Q: What does r2SCAN meta-GGA give for Mg2(BO3)F in R-3c?
A: The E_form is -3.00 eV/atom.

Q: What does r2SCAN meta-GGA give for TmRu2 in P63/mmc?
A: The volume-specific absorption cross-section σ_abs/V of a small sphere in H₂O (400–700 nm) is 10 μm²/μm³ and the volume-specific absorption cross-section σ_abs/V of a small sphere in H₂O (700–1350 nm) is 3.3 μm²/μm³.

Q: What does r2SCAN meta-GGA give for AgGa2Sn2 in P4/mbm?
A: The mean Bader charge on silver atoms is -0.19 e, the mean Bader charge on gallium atoms is -0.07 e and the mean Bader charge on tin atoms is 0.16 e.

Task: estimate the an optimally tuned hybrid with spin-orbit coupling result for tetragonal AgGaS2.
Answer: calculated electronic band gap 2.65 eV
As measured, it has a band gap of 2.55 eV (chalcopyrite).